First-principles data

When the (331) surface of cubic HgMgSi in F-43m, No. 216 is calculated with DFT-r2SCAN, the surface energy σ is 0.6 J/m^2. We ran r2SCAN with HSE06 band edges on P on Si's site in K6Si2O7 in P21/c (in the growth that favours it most) (remark: further charges may be stable) and found that its formation energy (E_F = E_g/2) is 0.05 eV. When monoclinic Be2La4SrBaO10 in P21, No. 4 is calculated with DFT-r2SCAN, the ρ_calc is 6.48 g cm⁻³, the decomposition energy (negative if stable) is 31 meV atom⁻¹ and the cohesive energy E_c is 6.45 eV/atom. We ran DFT-r2SCAN on hexagonal GaAg2Sr in P63/mmc, No. 194 and found that its ρλ along the worst axis is 33.6 ×10⁻¹⁶ Ω m². When orthorhombic KMn4P3O12 in Pnma, No. 62 is calculated with r2SCAN+U, the hole effective mass along a is 2.7 m₀ and the hole mass along the b-axis is 2.9 m₀. When orthorhombic CuNiCa2 in Amm2, No. 38 is calculated with DFT-PBEsol, the compression modulus is 44 GPa. We ran PBEsol+DMFT on tetragonal Al4Ir5Mo in P4/mmm, No. 123 and found that its max. long-lived d moment (PM state) is 0.045 Bohr magnetons, its maximum equal-time d-shell moment is 1.776 Bohr magnetons and its QP mass enhancement is 1.039. When a neutral Se-on-Bi antisite in NiBiSe in P213 (24-atom cell, from the pure elements) is calculated with OFR2 (remark: doubtful: it includes the strain energy of another functional's geometry), the formation enthalpy is 0.3 eV. When triclinic C16H12BrNO in P-1, No. 2 is calculated with r2SCAN+rVV10, the energy above the convex hull is 201 meV atom⁻¹, the cohesive energy E_c is 5.26 eV/atom and the ρ_calc is 1.69 g cm⁻³. When CaTiO3(100)/PbS(110) is calculated with r2SCAN+rVV10 with HSE06 band edges, the valence band offset of CaTiO3 with respect to PbS is -3.07 eV. When the (110) surface of tetragonal InTl4Br5 in I4/m, No. 87 (14.6 Å thick film) is calculated with HISS+SOC, the computed lowest direct band-gap energy E_dir is 2.818 eV. When trigonal PbRbSbBr6 in P312, No. 149 is calculated with DFT (LDA) (remark: doubtful: it relaxed to a cell whose proportions differ from the given one's by over 8%), the formation energy from the elements is -1.3 eV/atom. When orthorhombic Ga9Pt2Y3 in Immm, No. 71 is calculated with DFT-r2SCAN, the average volume per atom is 18 Å³/atom. We ran DFT-r2SCAN on hexagonal Ru3LaB2 in P6/mmm, No. 191 and found that its average linear CTE at 1000 K is 10.6 ppm/K and its average linear CTE at 1300 K is 10.8 ppm/K. We ran DFT-HSE06 on monoclinic Cd2CaK2S4 in C2/m, No. 12 and found that its computed band gap E_g is 2.7 eV. We ran DFT-r2SCAN on a random solid solution of Cu0.75Zn0.25WO4 in P2/c, No. 13 (remark: The cell didn't keep the structure that is given, since the atoms of one kind of site moved 0.11 Å together and it was strained by 6%, so its values are those of a distorted form) and found that its energy of mixing is 4.1 meV atom⁻¹, its ΔH_mix/[x(1 − x)] is 0.131 eV per shared site and its ρ_calc is 7.80 g cm⁻³. We ran DFT-r2SCAN on tetragonal RaLi2P2 in I4/mmm, No. 139 and found that its formation energy from the elements is -0.9 eV/atom. We ran DFT-r2SCAN on rhombohedral Pd4SrO8 in R-3m, No. 166 (for T = 600 K) and found that its median group velocity v_g of the heat carriers in the direction of maximum thermal conductivity is 2.2 km/s and its median τ of heat-carrying phonons along the κ_max direction is 3.2 ps. We ran DFT-HSE06 on a F-for-Se substitution in hexagonal CuLa3GeSe7 in P63, No. 173 (6c position, (x, y, z) = (0.1, 0.58, 0.26)) and found that its (-/+) CTL above the VBM is 1.21 eV and its (-/+) CTL below the CBM is 0.94 eV. When a Co-for-Rh substitution in rhombohedral PtRh3Ca2 in R-3m, No. 166 (1 in every 12 substituted) is calculated with DFT-HSE06, the density of electronic states g(E) within roughly 0.4 eV on either side of the Fermi level is 0.411 states/eV per atom, the spin polarisation of the electronic states near the Fermi level is -10.85 %, the net spin magnetisation per cell is 2.747 Bohr magnetons and the largest on-site spin moment is 2.049 Bohr magnetons. We ran r2SCAN+rVV10 on tetragonal Ca2Cs3I2Cl5 in I4/mmm, No. 139 and found that its electron effective mass m* is 0.83 m₀. When δ-SnAu is calculated with DFT-HSE06, the lowest Γ-point phonon frequency excluding acoustic modes (imaginary reported as negative) is 50.15 cm⁻¹. When Ga4Al2N5P in Cm (at 6 GPa) is calculated with r2SCAN0, the strong optical absorption onset E_onset at 10 μm⁻¹ is 5.002 eV, the reflectance (589 nm) is 15.46 %, the real part of the complex refractive index at 589 nm is 2.296, the extinction coefficient at 589 nm is 0.000, the real part of the complex refractive index at 193 nm is 3.056 and the extinction coefficient at 193 nm is 0.585. We ran r2SCAN+rVV10 on orthorhombic LaPb2KCl8 in Pmmm, No. 47 and found that its lanthanum electric field gradient (V_zz) is 3.38 ×10²¹ V/m², its asymmetry parameter η of the La EFG tensor is 0.12, its size of the La NMR quadrupolar coupling C_Q is 16.8 MHz and its highest NQR transition frequency for La is 3.60 MHz. We ran r2SCAN+rVV10 on Rb2PdMoS4 in Fddd and found that its average volume per atom is 27 Å³/atom. When trigonal GaIn2N3 in P-3m1, No. 164 (biaxial ε_∥ = -2%, (0001) plane) is calculated with GFN1-xTB (tight binding), the average volume per atom is 13 Å³/atom. When electrons in the conduction band of orthorhombic ScMgYS4 in Imma, No. 74 is calculated with HSE06 + SOC, the maximum power factor per unit relaxation time (PF/τ) for Seebeck magnitudes ≥ 100 μV/K at 300 K is 2.7 ×10¹⁰ W/(m K² s) and the maximum power factor per unit relaxation time (PF/τ) for Seebeck magnitudes ≥ 100 μV/K at 600 K is 11 ×10¹⁰ W/(m K² s). We ran DFT-r2SCAN on the (102) surface of tetragonal tungsten trioxide in P4/ncc, No. 130 (outermost layer O, subsurface O and W, from the bulk band edges) and found that its surface electron affinity (EA) is 7.6 eV. Experiment gives WO3 (P21/c) a surface electron affinity of 6.4 eV. When monoclinic FeYRbBr6 in C2, No. 5 is calculated with r2SCAN+U+rVV10, the electron effective mass m_n* (density of states) is 19 m₀, the effective density of states in the conduction band at 300 K is 2e+21 cm⁻³, the energy of the next same-spin conduction band above the lowest conduction band is 0.22 eV, the m_h* (DOS) is 15 m₀, the 300 K effective density of valence-band states N_V is 1.4e+21 cm⁻³ and the energy offset ΔE to the next same-spin valence band is 0.34 eV. When the (11-1) surface of monoclinic NOB2F7 in P21, No. 4 is calculated with r2SCAN+rVV10 (remark: perhaps lowered by a distortion), the surface energy σ is 0.2 J/m^2. We ran r2SCAN+U on Cs2VF6 in Immm (remark: without LO-TO splitting) and found that its maximum zone-center phonon frequency (no LO-TO splitting) is 598 cm⁻¹. When orthorhombic Pd5SrAs2 in Immm, No. 71 is calculated with DFT-r2SCAN, the 44 component of the elastic stiffness tensor in Voigt notation is 8.7 GPa, the 55 component of the elastic stiffness tensor in Voigt notation is 30.4 GPa and the 66 component of the elastic stiffness tensor in Voigt notation is 32.4 GPa.